Calculated properties

Within r²SCAN, NiVSi₃ in No. 10 (remark: doubtful) is found to have a conventional cell volume (Z = 2) of 141.7 Å³ and a volume per atom of 14.17 Å³.

Within SCAN, Sn₃C₅ in No. 215 is found to have a conventional cell volume of 103.0 Å³ and a number of atoms in the cell of 8.

Au₆Pd₁₂Hf in No. 148 was studied in r²SCAN, where its conventional cell volume (hexagonal axes) equals 906.9 Å³ and its number of formula units Z equals 3.

Within HSE06+D3, In₂La₂SeS₅ in No. 8 is found to have a conventional cell volume of 562.6 Å³, a number of formula units Z of 2 and a volume per atom of 28.13 Å³.

UFe6Ge6 in P6/mmm was studied in rVV10 (remark: doubtful), where its conventional cell volume equals 188.1 Å³ and its number of atoms in the cell equals 13.

CuF in P63mc was studied in SevenNet-0 (machine-learned potential) (remark: doubtful: it relaxed to a cell whose proportions differ from the given one's by over 8%), where its conventional cell volume (4 atoms) equals 49.97 Å³.

Ti3Cr2Si3 in Cmcm was studied in r²SCAN, where its conventional cell volume equals 474.6 Å³, its number of formula units Z equals 4 and its volume per atom equals 14.83 Å³.

Within HISS, Cd₂SeTe in No. 156 is found to have a conventional cell volume of 126.3 Å³ and a number of formula units Z of 1.

Sn₂Cs₂Cl₃Br₃ in No. 99 was studied in GGA-PBEsol, where its conventional cell volume equals 363.2 Å³ and its number of formula units Z equals 1.

AlZn₂BaGe in No. 42 was studied in r²SCAN+SOC, where its conventional cell volume equals 439.7 Å³ and its number of formula units Z equals 4.

ordered Ge₀.₅Si₀.₅O₂ in No. 47 was studied in GGA-PBEsol, where its conventional cell volume equals 103.8 Å³ and its number of atoms in the cell equals 12.

Within vdW-DF-cx, tin monoxide in No. 225 is found to have a conventional cell volume (8 atoms) of 129.3 Å³.